CaGe2VO6 [C2/c] by r²SCAN+U => unit cell volume (Z = 4) 486.4 Å³, volume per atom 12.16 Å³
Ga4PNAs2 [Pm] by GAM => unit cell volume (8 atoms) 162.4 Å³
SrCa3Zn2N4 [Amm2] by DFT-PBEsol => unit cell volume (20 atoms) 330.2 Å³
Ge2Sb2S5 [Cm] by DFT-PBEsol => unit cell volume (18 atoms) 411.1 Å³
ScGaSiO5 [Cc] by DFT-r2SCAN => unit cell volume 716.8 Å³, number of formula units Z 8
GeTe2 [I-42d] by SOGGA => unit cell volume (12 atoms) 365.4 Å³, volume per atom 30.45 Å³
Fe2OF4 [I4/mmm] by r²SCAN+U => unit cell volume 255.1 Å³, number of formula units Z 2
Pd2RhAl [P4/mmm] by r²SCAN+rVV10 => unit cell volume 56.34 Å³, number of formula units Z 1
KMgZnBO3Cl2 [R3] by DFT-PBEsol => unit cell volume (hexagonal axes) 563.4 Å³, number of atoms in the cell 27
CoPd3Ni2Si3 [I-4m2] by PET-OMat-S (machine-learned potential) => unit cell volume 261.7 Å³, number of atoms in the cell 18
Mg2Hf2Sc [I4/mmm] by DFT-PBEsol => unit cell volume (Z = 2) 215.9 Å³
MnP [P63/mmc] by DFT-r2SCAN => unit cell volume (8 atoms) 116.9 Å³
HfSi [Cmmm] by DFT-PBE => unit cell volume 71.28 Å³, number of atoms in the cell 4
TlCl2 [I41/a] by r²SCAN+rVV10 => unit cell volume 732.7 Å³, number of atoms in the cell 24, volume per atom 30.53 Å³
PtAu2 [P-3m1] by DFT-r2SCAN => unit cell volume (Z = 1) 50.01 Å³
Cu2InCrS4 [Cm] by DFT-r2SCAN => unit cell volume 286.7 Å³, number of formula units Z 2
NiCu3Al [Cm] by DFT-r2SCAN => unit cell volume (10 atoms) 119.2 Å³
Zr2Nb2CN3 [P4mm] by PET-OMAD-S (machine-learned potential) => unit cell volume 90.60 Å³, number of formula units Z 1
Ba4Tl3InBi3As [Cm] by MACE-MPA-0+D3(BJ) (machine-learned potential) => unit cell volume 896.6 Å³, number of atoms in the cell 24
BaSrMg4N4 [P-3m1] by DFT-r2SCAN => unit cell volume 150.1 Å³, number of atoms in the cell 10
CsKAsP2 [Fmmm] by r²SCAN+rVV10 => unit cell volume (Z = 8) 1248 Å³
Hf6Be22B [Fm-3m] by DFT-r2SCAN => unit cell volume (Z = 4) 1293 Å³, volume per atom 11.15 Å³
ScYAl2O6 [P4/mmm] by DFT (LDA) => unit cell volume 94.60 Å³, number of formula units Z 1
Pr2MgGe2 [P4/mbm] by DFT-PBE => unit cell volume (10 atoms) 251.9 Å³